According to GGA-PBEsol, bismuth tantalum oxide (BiTa₂O₆) in P4/mmm has a magnetic moment of 0.00 μB/atom.